Task: estimate the SevenNet-0 (machine-learned potential) result for Hg8SSe7 (space group P3m1).
Answer: cell volume V (16 atoms) 486.4 Å³

Task: estimate the PET-OMat-S (machine-learned potential) result for ReFe (space group Pmma).
Answer: cell volume V (4 atoms) 50.83 Å³

Q: What does HSEsol give for Cu₂CdGeTe₂S₂ (space group C2)?
A: The cell volume V is 372.5 Å³ and the number of atoms in the cell is 16.

Task: estimate the r²SCAN result for YIr2P2 (space group P3121).
Answer: cell volume V 267.6 Å³ and number of formula units Z 3

Task: estimate the r²SCAN result for TeO₂ (space group Ima2).
Answer: cell volume V (24 atoms) 402.1 Å³ and volume per atom 16.75 Å³

Q: What does BEEF-vdW give for SrGeSO6 (space group P312)?
A: The cell volume V is 110.0 Å³, the number of formula units Z is 1 and the volume per atom is 12.22 Å³.

Task: estimate the SevenNet-l3i5 (machine-learned potential) result for LaPd2Ge2 (space group I4/mmm).
Answer: cell volume V 198.7 Å³ and number of formula units Z 2

Q: What does GGA-PBE give for Ti₂Ni₂In (space group P4₂/mnm)?
A: The cell volume V is 300.0 Å³ and the number of atoms in the cell is 20.